1. Li3Sr2C6O6N6F (P63/m), at 600 K: DFT-r2SCAN median mean free path of heat carriers 5.0 nm, median phonon group velocity (heat-carrying modes) 2.6 km/s, median lifetime of the phonons responsible for heat conduction 1.6 ps
2. alpha-MoTe₂, sheared by +3% between the [112̄0] and [0001] axes: DFT-HSE06 computed energy gap 1.17 eV [lab value: unstrained MoTe2 (2H, P63/mmc): band gap = 1.0 eV]